At the r2SCAN level, Mg4MnTa3N8 [#166] shows a Mn 3d electron count per atom (filled states) of 5.3, an occupied Mn 3d band centre relative to E_F of -3.26 eV, a Ta 5d electron count per atom (filled states) of 2.9, an occupied Ta 5d band centre relative to E_F of -5.42 eV, a N 2p electron count per atom (filled states) of 4.5 and an occupied N 2p band centre relative to E_F of -4.76 eV. According to r2SCAN, Zn3Sc2Os [#123] (on the lattice of Mg3Sc2Os) (remark: without LO-TO splitting) has an ω_max(Γ) of 264 cm⁻¹. At the r²SCAN+rVV10 level, BaMnSbF [P4/nmm] shows a Mn quadrupolar coupling constant C_Q (absolute value) of 8.92 MHz, a highest ν_NQR(Mn) of 2.67 MHz, an antimony electric field gradient (V_zz) of -3.46 ×10²¹ V/m², a (V_xx − V_yy)/V_zz at the Sb site of 0.00, a Sb quadrupolar coupling constant C_Q (absolute value) of 45.4 MHz and a highest ν_NQR(Sb) of 13.6 MHz. At the r²SCAN+rVV10 with HSE06 band edges level, tetragonal K2PtCl4(001) on a cubic KCl(100) substrate shows a band offset VBM(K2PtCl4) − VBM(KCl) of 1.61 eV and a band offset CBM(K2PtCl4) − CBM(KCl) of -1.91 eV. According to r²SCAN with HSE06 band edges, Sb_Si in lonsdaleite elemental silicon (in the growth that favours it most) has an E_form at the VBM (q = +1) of 0.41 eV and an E_form at the VBM (q = 0) of 1.36 eV. At the r²SCAN + spin-orbit coupling level, Y2Co2Al [#71] shows a μ₀M_spin of 0.28 T. According to r2SCAN, Ni6Si2P [#189] has an imaginary part of the interband dielectric function at 3 eV of 11 and an imaginary part of the interband dielectric function at 5 eV of 7.9. According to r²SCAN+U, AgMn4O8 [I4/m] has a net spin moment of 1.00 Bohr magnetons per atom. At the r²SCAN+rVV10 level, 2H-molybdenum(IV) selenide shows a specific heat (300 K) of 0.271 J/(g K). At the r²SCAN+rVV10 level, MnTaS4 [#12] (remark: metallic, and in good metals electrons carry most of the heat) shows a bulk-to-shear modulus ratio of 1.55, a longitudinal sound velocity of 3.69 km s⁻¹, a S-wave velocity V_S of 2.18 km s⁻¹, a Debye sound velocity v_D of 2.41 km s⁻¹, a Debye characteristic temperature of 266 K and a minimum lattice thermal conductivity of 0.62 W/mK. According to r2SCAN, Ba3Pd2Zn4 [#12] has an abs. cross section per particle volume (small sphere in water, 400–700 nm) of 28 μm²/μm³ and an abs. cross section per particle volume (small sphere in water, 700–1350 nm) of 6.2 μm²/μm³. According to r2SCAN, Mg2Si2As3P [#5] has a specific heat at constant volume at 298 K of 0.483 J/(g K).